Simulation summary

1. Pd3Se4 (space group #227): r2SCAN superconducting gap 0.029 meV, London penetration depth 84 nm, coherence length 1900 nm, Sommerfeld coefficient with phonon enhancement 11 mJ/(K² mol of formula units), states of both spins at Fermi level 0.46 per eV per atom, plasma energy 2.8 eV
2. LaPd2Al3 (space group #191): r2SCAN superconducting gap 0.080 meV, London penetration depth 42 nm, coherence length 1300 nm, Sommerfeld coefficient with phonon enhancement 8.8 mJ/(K² mol of formula units), states of both spins at Fermi level 0.43 per eV per atom, plasma energy 5.6 eV
3. YZnSn2 (space group P4/nmm): PBEsol+SOC superconducting gap 0.20 meV, gap spread 45 %, London penetration depth 52 nm, coherence length 460 nm, Sommerfeld coefficient with phonon enhancement 6.3 mJ/(K² mol of formula units), states of both spins at Fermi level 0.40 per eV per atom
4. PtSnSi (space group #166): PBEsol+SOC superconducting gap 0.32 meV, gap spread 19 %, London penetration depth 39 nm, coherence length 360 nm, Sommerfeld coefficient with phonon enhancement 4.5 mJ/(K² mol of formula units), states of both spins at Fermi level 0.38 per eV per atom